{"formula": "Cd3SeS2", "sg": "Fdd2", "xc": "r²SCAN and r²SCAN+rVV10", "high-frequency dielectric constant": 5.83, "ionic contribution to the dielectric constant": 3.44, "optical refractive index": 2.41, "birefringence Δn": 0.003, "reflectance in the transparent region below the gap": 0.172, "electronic polarizability [Å³ per formula unit]": 23.1}
{"formula": "C8H12N8O5", "sg": "#2", "xc": "r²SCAN+rVV10", "heat of formation [eV atom⁻¹]": -0.51}